Simulation summary

film of GeO2(110) (P4_2/mnm) on MgH2(110) (P4_2/mnm), coincidence cell 2
functional: r2SCAN+rVV10
work of separation: 2.26 J m-2
minimum atom–atom distance between film and substrate: 1.71 Å
interface dipole: 1.81 eV